Calculated properties

CsSb₅Te₈ (No. 12) was studied in diffusion Monte Carlo on cohesion (with LDA's fixed nodes), where its cohesive energy by diffusion Monte Carlo equals 2.61 eV per atom. Within diffusion Monte Carlo on cohesion (with LDA's fixed nodes), Mg₄SiS₆ (No. 9) is found to have a cohesive energy by diffusion Monte Carlo of 4.04 eV per atom.